Computed values

| Formula | Symmetry | Method | Bader charge on Au [e] |
|---|---|---|---|
| Ba5AuSb3 | P63/mcm | DFT-r2SCAN | -0.92 |